Boltzmann equation in r2SCAN run on TaRuSb [F-43m] finished: off-diagonal fraction κOD/κL at 300 K (BTE, r2SCAN) = 0.28 %, κph anisotropy ratio (max/min, 300 K, r2SCAN-BTE) = 1.00, r2SCAN BTE phonon thermal conductivity κph in the direction of poorest heat conduction at 300 K = 22.43 W/m·K, mean fractional phonon linewidth at T = 300 K from r²SCAN Boltzmann transport calculations = 0.49 %, κl,avg at T = 300 K (r²SCAN) = 22.4 W/m·K
r2SCAN+U run on AsCu2MnO6 [P1] finished: E_above_hull = 100 meV per atom, density ρ = 5.92 g/cm³
r2SCAN meta-GGA run on BaAgF4 [C2/c] finished: net magnetic moment μ = 0.17 μ_B/atom
r2SCAN meta-GGA run on Ca5O12SSi2 [Pnma] finished: cV(298 K) = 0.727 kJ/(kg K)